Calculated properties

r2SCAN + SOC gives n-type carriers in SnTe$_4$Y$_4$ (C2/m) (remark: The undoped crystal's own electrons and holes change the coefficient by 10 μV/K or more up to 10²⁰ per cm³ at 300 K, up to 10²⁰ at 600 K and up to 10²⁰ at 900 K, and the second set's often at heavier doping and lower temperature too. Those values hang on the overlap, and on giving electrons and holes the same relaxation time. r2SCAN can close a real gap. HSE06 gives these bands no gap) a Seebeck coefficient at 300 K and a carrier concentration of 1e+18 cm⁻³ of -33 uV/K, a Seebeck coefficient at 300 K and a carrier concentration of 1e+19 cm⁻³ of -34 uV/K, a Seebeck coefficient at 300 K and a carrier concentration of 1e+20 cm⁻³ of -38 uV/K and a Seebeck coefficient at 300 K and a carrier concentration of 1e+21 cm⁻³ of -24 uV/K.